Computed values

tetragonal SrZn2WN4 (I-42m, tetragonal), p-type conduction | HSE06 + SOC | Seebeck coefficient α for a doping density of 1e+18/cm³ at 900 K: 817 μV/K | Seebeck coefficient α for a doping density of 1e+19/cm³ at 900 K: 618 μV/K | Seebeck coefficient α for a doping density of 1e+20/cm³ at 900 K: 422 μV/K | Seebeck coefficient α for a doping density of 1e+21/cm³ at 900 K: 239 μV/K
rhombohedral CaAl2As2O7 (R32, rhombohedral), p-type conduction | r²SCAN + SOC (remark: The holes are so heavy that they may hop rather than move in bands, which the calculation assumes) | Seebeck coefficient α for a doping density of 1e+18/cm³ at 900 K: 889 μV/K | Seebeck coefficient α for a doping density of 1e+19/cm³ at 900 K: 691 μV/K | Seebeck coefficient α for a doping density of 1e+20/cm³ at 900 K: 492 μV/K | Seebeck coefficient α for a doping density of 1e+21/cm³ at 900 K: 292 μV/K
orthorhombic Ca3GaAs3 (Pnma, orthorhombic), conduction-band electrons | r²SCAN + SOC (remark: The undoped crystal's own electrons and holes change the coefficient by 10 μV/K or more up to 10¹⁸ per cm³ at 900 K, and the second set's often at heavier doping and lower temperature too. Those values hang on the gap, and on giving electrons and holes the same relaxation time. r2SCAN usually makes a gap too narrow. HSE06 gives these bands a gap of 0.95 eV) | Seebeck coefficient α for a doping density of 1e+18/cm³ at 900 K: -375 μV/K | Seebeck coefficient α for a doping density of 1e+19/cm³ at 900 K: -394 μV/K | Seebeck coefficient α for a doping density of 1e+20/cm³ at 900 K: -206 μV/K | Seebeck coefficient α for a doping density of 1e+21/cm³ at 900 K: -51 μV/K
tetragonal K2HgO2 (I4/mmm, tetragonal), p-type conduction | r²SCAN + SOC | Seebeck coefficient α for a doping density of 1e+18/cm³ at 900 K: 829 μV/K | Seebeck coefficient α for a doping density of 1e+19/cm³ at 900 K: 631 μV/K | Seebeck coefficient α for a doping density of 1e+20/cm³ at 900 K: 433 μV/K | Seebeck coefficient α for a doping density of 1e+21/cm³ at 900 K: 241 μV/K